{"compound": "K2NaZnH5", "space_group": "I4/mcm", "method": "r²SCAN", "absolute value of the nuclear quadrupole coupling constant of sodium [MHz]": 2.45, "highest-frequency Na NQR line [MHz]": 1.22, "Vzz at the Zn nucleus [×10²¹ V/m²]": -0.79, "EFG asymmetry parameter η at the Zn site": 0.00, "absolute value of the nuclear quadrupole coupling constant of zinc [MHz]": 2.32, "highest-frequency Zn NQR line [MHz]": 0.695}
{"compound": "ScIrSb", "space_group": "Pnma", "method": "r²SCAN", "absolute value of the nuclear quadrupole coupling constant of antimony [MHz]": 114, "highest-frequency Sb NQR line [MHz]": 33.5}
{"compound": "MgNi2Ga2", "space_group": "P4/mbm", "method": "r²SCAN", "absolute value of the nuclear quadrupole coupling constant of nickel [MHz]": 7.05, "highest-frequency Ni NQR line [MHz]": 3.67, "Vzz at the Ga nucleus [×10²¹ V/m²]": -3.34, "EFG asymmetry parameter η at the Ga site": 0.83, "absolute value of the nuclear quadrupole coupling constant of gallium [MHz]": 13.8, "highest-frequency Ga NQR line [MHz]": 7.66}
{"compound": "Ti2Ni2Pd", "space_group": "P4/mbm", "method": "r²SCAN", "absolute value of the nuclear quadrupole coupling constant of nickel [MHz]": 27.6, "highest-frequency Ni NQR line [MHz]": 13.8, "Vzz at the Pd nucleus [×10²¹ V/m²]": 6.20, "EFG asymmetry parameter η at the Pd site": 0.00, "absolute value of the nuclear quadrupole coupling constant of palladium [MHz]": 98.9, "highest-frequency Pd NQR line [MHz]": 29.7}
{"compound": "ScRu2IrC", "space_group": "P4/mmm", "method": "r²SCAN", "absolute value of the nuclear quadrupole coupling constant of ruthenium [MHz]": 46.0, "highest-frequency Ru NQR line [MHz]": 13.0, "EFG asymmetry parameter η at the C site": 0.00}
{"compound": "Ba3Gd2O5Br2", "space_group": "I4/mmm", "method": "r²SCAN", "absolute value of the nuclear quadrupole coupling constant of bromine [MHz]": 19.6, "highest-frequency Br NQR line [MHz]": 9.79}
{"compound": "La2Cr2C2N", "space_group": "C2/m", "method": "r²SCAN", "absolute value of the nuclear quadrupole coupling constant of chromium [MHz]": 12.8, "highest-frequency Cr NQR line [MHz]": 6.61, "Vzz at the C nucleus [×10²¹ V/m²]": 1.23, "EFG asymmetry parameter η at the C site": 0.81, "Vzz at the N nucleus [×10²¹ V/m²]": 1.00, "EFG asymmetry parameter η at the N site": 0.71}
{"compound": "ZrZnIn", "space_group": "P6_3/mmc", "method": "r²SCAN", "absolute value of the nuclear quadrupole coupling constant of zinc [MHz]": 7.38, "highest-frequency Zn NQR line [MHz]": 2.21, "Vzz at the In nucleus [×10²¹ V/m²]": 7.19, "EFG asymmetry parameter η at the In site": 0.00, "absolute value of the nuclear quadrupole coupling constant of indium [MHz]": 134, "highest-frequency In NQR line [MHz]": 22.4}